Computed values

Formula & Symmetry & System & Theory & Remark & Result \\
\hline
3C-SiC & F-43m & N on C's site next to a vacancy of C & HSE06 & shallow levels aren't counted & highest thermodynamically stable charge state 3 e; minimum stable defect charge q -1 e \\
RbK2In3I6 & C2/m & - & r²SCAN+rVV10 & - & energy above the convex hull 46 meV per atom; crystal binding energy relative to isolated atoms 2.68 eV atom⁻¹; ρ 4.06 g/cm^3; spin-orbit-corrected formation energy per atom -1.049 eV atom⁻¹ \\
tetragonal Sc$_{4}$FeIr$_{3}$ & I4/mmm, No. 139 & - & r²SCAN + SOC & - & MAE per unit volume 1.19 MJ/m³; magnetic anisotropy ΔE 0.98 meV per magnetic atom \\
orthorhombic MgSiAsP & I2$_{1}$2$_{1}$2$_{1}$, No. 24 & $\mathrm{V_{P}}$ & HSE06 & further charges may be stable & (+3/+1) defect level above the top of the valence band 0.28 eV; (+3/+1) defect level below the bottom of the conduction band 1.61 eV; (+1/0) defect level above the top of the valence band 0.88 eV; (+1/0) defect level below the bottom of the conduction band 1.01 eV; (0/-1) defect level above the top of the valence band 1.03 eV; (0/-1) defect level below the bottom of the conduction band 0.86 eV \\
Si$_{18.6}$Al$_{13.8}$Mg$_{4.8}$O$_{62.8}$ glass & - & - & r²SCAN+rVV10 & a learned potential made the glass; this method failed its lab check; its conductivities tend to be low & k$_{AF}$ (T = 300 K) 1.04 W/m-K; thermal diffusivity at room temperature 0.519 mm²/s \\
α-Na$_{3}$UO$_{4}$ & - & - & r²SCAN+U & - & computed smallest direct gap 2.39 eV; computed band gap including spin-orbit coupling 2.15 eV \\
monoclinic Sr$_{2}$MnNbO$_{6}$ & C2/m, No. 12 & - & r²SCAN+U & - & magnetization M 0.00 μ_B/atom \\
monoclinic TlSbO$_{2}$ & C2/c, No. 15 & - & r²SCAN with the gap of HSE06, with independent particles & - & k$_{film}$(248 nm) 1.41; real part of the film's complex refractive index at 248 nm 2.74 \\
tetragonal Al$_{2}$GeSe & I$\bar{4}$2d, No. 122 & $\mathrm{Ge_{Se}}$ & r²SCAN with HSE06 band edges & further charges may be stable & 300 K emission peak width (FWHM) for capture of a VBM hole by the -2 charge state 0.23 eV \\
tetragonal Sr$_{2}$MgIr$_{4}$Sb$_{3}$ & P$\bar{4}$m2, No. 115 & Ir-193 Moessbauer spectrometry & r²SCAN & - & average isomer shift relative to Ir metal -0.41 mm/s \\
La6Zn4AlGa & I4/mmm & - & SCAN+rVV10 & - & cell volume per atom 26.2 Å^3/atom \\
tetragonal ordered Hg$_{0.8}$Zn$_{0.2}$Se$_{0.2}$Te$_{0.8}$ & I$\bar{4}$, No. 82 & $\mathrm{Cd_{Hg}}$, 1 out of 12 & HSE06 & - & computed max. energy gap near E$_{F}$ 0.382 eV; computed energy separation between the highest filled and lowest empty states 0.382 eV \\